DFT results

orthorhombic CdTiN2 [Pna21]
functional: HSE06
conventional cell volume (Z = 4): 222.3 Å³
volume per atom: 13.89 Å³

orthorhombic CdTiO3 [Pna21]
functional: r2SCAN
conventional cell volume (Z = 4): 221.7 Å³

orthorhombic RhP4 [Immm]
functional: LDA
conventional cell volume: 146.1 Å³
number of atoms in the cell: 10

tetragonal TiNbWAl [I-4m2]
functional: HSE06
conventional cell volume (Z = 2): 130.3 Å³